DFT results

According to PET-OMAD-S (machine-learned potential), CsK2Sb (Fm-3m) has a v<sub>L</sub> (polycrystal) of 2.688 km s⁻¹, a polycrystalline shear wave velocity of 1.600 km s⁻¹ and a Debye temperature derived from elastic moduli of 155.7 K.

At the SevenNet-l3i5 (machine-learned potential) level, PbAuCs<sub>2</sub>F<sub>6</sub> (Fm-3m) shows a v<sub>L</sub> (polycrystal) of 3.058 km s⁻¹, a polycrystalline shear wave velocity of 1.205 km s⁻¹ and a Debye temperature derived from elastic moduli of 147.0 K.

At the DFT-PBEsol level, CdZn<sub>3</sub>SSe<sub>2</sub>Te (P1) shows a v<sub>L</sub> (polycrystal) of 4.139 km s⁻¹, a polycrystalline shear wave velocity of 2.122 km s⁻¹ and a Debye temperature derived from elastic moduli of 244.8 K.

At the DFT-PBEsol level, NpLi<sub>3</sub>S<sub>4</sub> (C2/c) shows a v<sub>L</sub> (polycrystal) of 4.103 km s⁻¹, a polycrystalline shear wave velocity of 2.330 km s⁻¹ and a Debye temperature derived from elastic moduli of 294.8 K.

At the PET-OMat-S (machine-learned potential) level, CuMoTi<sub>2</sub> (Fm-3m) shows a v<sub>L</sub> (polycrystal) of 5.563 km s⁻¹, a polycrystalline shear wave velocity of 2.789 km s⁻¹ and a Debye temperature derived from elastic moduli of 376.9 K.

At the DFT-PBEsol level, Al<sub>2</sub>Y<sub>6</sub>N (Fm-3m) shows a v<sub>L</sub> (polycrystal) of 5.220 km s⁻¹, a polycrystalline shear wave velocity of 3.129 km s⁻¹ and a Debye temperature derived from elastic moduli of 358.7 K.

At the DFT-PBEsol level, Al<sub>4</sub>SbBi<sub>3</sub> (P-43m) shows a v<sub>L</sub> (polycrystal) of 3.656 km s⁻¹, a polycrystalline shear wave velocity of 2.038 km s⁻¹ and a Debye temperature derived from elastic moduli of 214.5 K.

At the DFT-PBEsol level, Ag<sub>2</sub>Ir<sub>2</sub>Ca<sub>3</sub>BaN<sub>2</sub> (Fmmm) shows a v<sub>L</sub> (polycrystal) of 4.317 km s⁻¹, a polycrystalline shear wave velocity of 2.380 km s⁻¹ and a Debye temperature derived from elastic moduli of 289.9 K.

At the DFT-PBEsol level, IrZrAs (P-43m) shows a v<sub>L</sub> (polycrystal) of 4.380 km s⁻¹, a polycrystalline shear wave velocity of 1.925 km s⁻¹ and a Debye temperature derived from elastic moduli of 239.7 K.

At the DFT-PBEsol level, Pt<sub>3</sub>Fe<sub>8</sub>Ni (P2/m) shows a v<sub>L</sub> (polycrystal) of 4.907 km s⁻¹, a polycrystalline shear wave velocity of 2.475 km s⁻¹ and a Debye temperature derived from elastic moduli of 357.8 K.

According to PET-OMat-S (machine-learned potential), RuIr3 (Pm-3m) has a v<sub>L</sub> (polycrystal) of 5.596 km s⁻¹, a polycrystalline shear wave velocity of 3.328 km s⁻¹ and a Debye temperature derived from elastic moduli of 452.0 K.

According to MACE-MPA-0 (machine-learned potential), cubic antiperovskite Na<sub>3</sub>SeH has a v<sub>L</sub> (polycrystal) of 4.235 km s⁻¹, a polycrystalline shear wave velocity of 2.776 km s⁻¹ and a Debye temperature derived from elastic moduli of 340.8 K.

At the MACE-MPA-0 (machine-learned potential) level, CoMnCrSi (F-43m) shows a v<sub>L</sub> (polycrystal) of 6.308 km s⁻¹, a polycrystalline shear wave velocity of 3.679 km s⁻¹ and a Debye temperature derived from elastic moduli of 543.7 K.

At the DFT-PBEsol level, Ta4Pt4SiGe3 (Cm) shows a v<sub>L</sub> (polycrystal) of 4.509 km s⁻¹, a polycrystalline shear wave velocity of 2.289 km s⁻¹ and a Debye temperature derived from elastic moduli of 304.9 K.

According to rev-vdW-DF2, trigold nitride (Au<sub>3</sub>N) (Pm-3m) has a v<sub>L</sub> (polycrystal) of 3.224 km s⁻¹, a polycrystalline shear wave velocity of 1.220 km s⁻¹ and a Debye temperature derived from elastic moduli of 152.3 K.

According to MACE-MPA-0 (machine-learned potential), IrGe<sub>2</sub> (Fm-3m) has a v<sub>L</sub> (polycrystal) of 4.152 km s⁻¹, a polycrystalline shear wave velocity of 1.549 km s⁻¹ and a Debye temperature derived from elastic moduli of 201.6 K.